{"formula": "Sc3Ni2", "sg": "I4/mmm", "xc": "r2SCAN, harmonic", "ratio of the lowest phonon gap's upper edge to its lower (1 if there is no gap) by r2SCAN": 1, "zero-point energy by r2SCAN [meV per atom]": 28.2, "vibrational entropy at 298 K by r2SCAN [J/(mol K)]": 178.5}
{"formula": "In3Te2Se", "sg": "I4/mmm", "xc": "r2SCAN+rVV10", "vibrational entropy (50 K) [J/(mol K)]": 60.0, "vibrational entropy (100 K) [J/(mol K)]": 139.2, "vibrational entropy (200 K) [J/(mol K)]": 235.8, "vibrational entropy (298 K) [J/(mol K)]": 294.0, "vibrational entropy (600 K) [J/(mol K)]": 397.8, "vibrational entropy (1000 K) [J/(mol K)]": 474.0}
{"formula": "Hf6RhZn5", "sg": "Immm", "xc": "r²SCAN", "energy above hull [meV/atom]": 48, "cohesive energy [eV/atom]": 4.56, "states at Fermi level [per eV per atom]": 0.48, "unenhanced Sommerfeld coefficient [mJ/(mol K²)]": 13.7, "density [g/cm³]": 11.8, "formation energy with spin-orbit coupling [eV/atom]": -0.317}
{"formula": "CoHfF6", "sg": "R-3", "xc": "r2SCAN+U", "isochoric heat capacity (50 K) [J/(mol K)]": 40.8, "isochoric heat capacity (100 K) [J/(mol K)]": 92.8, "isochoric heat capacity (200 K) [J/(mol K)]": 145.6, "isochoric heat capacity (298 K) [J/(mol K)]": 168.8, "isochoric heat capacity (600 K) [J/(mol K)]": 190.4, "isochoric heat capacity (1000 K) [J/(mol K)]": 196.0}
{"formula": "(001)-oriented NiGe surface", "sg": "P4/nmm", "case": "14.4 Å film", "xc": "PBEsol+DMFT", "electronic heat capacity coefficient γ [mJ/(mol K²)]": 4.204}
{"formula": "PdNiAgIn2", "sg": "P3m1", "case": "at 4 GPa", "xc": "PBEsol+DMFT", "electronic heat capacity coefficient γ [mJ/(mol K²)]": 6.795}
{"formula": "Sr2PbO4", "sg": "Pbam", "xc": "r²SCAN", "vibrational entropy (50 K) [J/(mol K)]": 14.0, "vibrational entropy (100 K) [J/(mol K)]": 49.7, "vibrational entropy (200 K) [J/(mol K)]": 119.7, "vibrational entropy (298 K) [J/(mol K)]": 175.7, "vibrational entropy (600 K) [J/(mol K)]": 287.7, "vibrational entropy (1000 K) [J/(mol K)]": 374.5}
{"formula": "V4Mo2In3C3", "sg": "C2/c", "xc": "r²SCAN", "energy above hull [meV/atom]": 90, "cohesive energy [eV/atom]": 5.31, "states at Fermi level [per eV per atom]": 0.62, "unenhanced Sommerfeld coefficient [mJ/(mol K²)]": 17.6, "density [g/cm³]": 7.83}
{"formula": "a-Se0.83Ag0.17", "xc": "r2SCAN+rVV10", "remark": "a learned potential made the glass", "vibrational entropy at 300 K [k_B per atom]": 5.46, "zero-point energy [meV/atom]": 22.2}
{"formula": "H-LaBO3", "xc": "r²SCAN", "lowest optical phonon at the zone centre (negative if imaginary) [cm⁻¹]": 84.95, "mean linear thermal expansion coefficient at 300 K [10⁻⁶/K]": 12.99, "mean Grüneisen parameter at 300 K": 1.768, "heat capacity at constant pressure at 300 K [J/(mol K)]": 85.85, "entropy at 298.15 K [J/(mol K)]": 97.20}
{"formula": "Zn5Ga2Al", "sg": "Pbam", "xc": "r²SCAN", "energy above hull [meV/atom]": 63, "cohesive energy [eV/atom]": 2.02, "states at Fermi level [per eV per atom]": 0.28, "unenhanced Sommerfeld coefficient [mJ/(mol K²)]": 5.28, "density [g/cm³]": 6.71}
{"formula": "TiNb2Sn", "sg": "Ama2", "xc": "PBEsol+DMFT", "electronic heat capacity coefficient γ [mJ/(mol K²)]": 20.404}